First-principles data

compound & theory & interlayer distance at the interface [angstrom] \\
\hline
Pt(111) on Ta-ended TaB2(0001) (aluminium diboride structure) & r2SCAN+rVV10 & 2.25 \\